DFT results

According to r²SCAN, Y4AuGa12 (space group Im-3m, no. 229) has a ΔE_hull of 10 meV atom⁻¹, a cohesive energy of 3.76 eV per atom, a N(EF) of 0.30 per eV per atom, a bare Sommerfeld coefficient of 12.2 mJ/(mol K²), a ρ of 7.19 g cm⁻³ and a formation energy with SOC of -0.590 eV per atom.

At the r²SCAN level, NiIrZnSn (space group F-43m, no. 216) shows a ΔE_hull of 119 meV atom⁻¹, a cohesive energy of 4.27 eV per atom, a N(EF) of 0.58 per eV per atom, a bare Sommerfeld coefficient of 5.44 mJ/(mol K²), a ρ of 12.39 g cm⁻³ and a formation energy with SOC of -0.126 eV per atom.

At the r²SCAN+rVV10 level, K3BS3 (space group P21/c, no. 14) shows a vib. entropy (50 K) of 31.5 J/(mol K), a vib. entropy (100 K) of 88.2 J/(mol K), a vib. entropy (200 K) of 173.6 J/(mol K), a vib. entropy (298 K) of 231.7 J/(mol K), a vib. entropy (600 K) of 343.7 J/(mol K) and a vib. entropy (1000 K) of 430.5 J/(mol K).

According to r²SCAN+rVV10, La6GeBi2Te3 (space group C2/m, no. 12) has a ΔE_hull of 13 meV atom⁻¹, a cohesive energy of 5.07 eV per atom, a N(EF) of 0.38 per eV per atom, a bare Sommerfeld coefficient of 10.8 mJ/(mol K²), a ρ of 6.90 g cm⁻³ and a formation energy with SOC of -1.564 eV per atom.